Calculated properties

| formula | space group | functional | longitudinal speed of sound in a polycrystal [km/s] | transverse speed of sound in a polycrystal [km/s] | elastic Debye temperature [K] |
|---|---|---|---|---|---|
| RhCdIn | Imma, No. 74 | HSE03 | 4.352 | 2.340 | 282.0 |